{"compound": "Ni5CuAl6", "space_group": "Cmmm", "method": "MACE-MPA-0 (machine-learned potential)", "volume of the unit cell (24 atoms) [Å³]": 291.3}
{"compound": "Fe3Co3Ga2", "space_group": "Pmmm", "method": "DFT (r2SCAN)", "volume of the unit cell [Å³]": 93.92, "number of formula units Z": 1}
{"compound": "In₂PAs", "space_group": "P-4m2", "method": "DFT (r2SCAN)", "volume of the unit cell [Å³]": 108.4, "number of formula units Z": 1}
{"compound": "Na6VBr8", "space_group": "Fm-3m", "method": "r2SCAN+U+rVV10", "volume of the unit cell (60 atoms) [Å³]": 1598}
{"compound": "HMgOF", "space_group": "Pmn2₁", "method": "DFT (r2SCAN)", "volume of the unit cell [Å³]": 68.99, "number of atoms in the cell": 8}
{"compound": "barium zirconium titanium oxide (Ba₂ZrTiO₆)", "space_group": "P4/mmm", "method": "DFT (PBEsol)", "volume of the unit cell [Å³]": 135.4, "number of formula units Z": 1}
{"compound": "Nb₂BSb", "space_group": "P6₃/mmc", "method": "hybrid DFT (HSE06)", "volume of the unit cell [Å³]": 129.5, "number of formula units Z": 2}
{"compound": "lead tin selenide (Pb₄SnSe₅)", "space_group": "I4/mmm", "method": "DFT (PBEsol)", "volume of the unit cell [Å³]": 559.2, "number of atoms in the cell": 20}
{"compound": "rubidium oxide (RbO)", "space_group": "Immm", "method": "DFT-LDA", "volume of the unit cell (8 atoms) [Å³]": 162.3}
{"compound": "TaNbCP", "space_group": "P-6m2", "method": "DFT (PBEsol)", "volume of the unit cell (Z = 1) [Å³]": 64.47}
{"compound": "rutile-type tungsten dioxide", "method": "DFT-LDA", "volume of the unit cell [Å³]": 64.58, "number of atoms in the cell": 6, "volume per atom [Å³]": 10.76}
{"compound": "Ca₂SnPF₃", "space_group": "P-3m1", "method": "DFT (r2SCAN)", "volume of the unit cell [Å³]": 1264, "number of atoms in the cell": 70}
{"compound": "LiSbSe₂", "space_group": "I4₁/amd", "method": "MS-B86bl", "volume of the unit cell [Å³]": 373.3, "number of formula units Z": 4}
{"compound": "ReB2-type RuB2", "space_group": "P63/mmc", "method": "DFT (r2SCAN)", "volume of the unit cell [Å³]": 53.19, "number of atoms in the cell": 6}
{"compound": "Mo2Se3Te", "space_group": "P3m1", "method": "DFT-LDA", "volume of the unit cell [Å³]": 122.8, "number of atoms in the cell": 6, "volume per atom [Å³]": 20.46}
{"compound": "cobalt ruthenium silicide (CoRu₃Si₈)", "space_group": "Pm-3m", "method": "DFT (r2SCAN)", "volume of the unit cell [Å³]": 172.0, "number of formula units Z": 1, "volume per atom [Å³]": 14.33}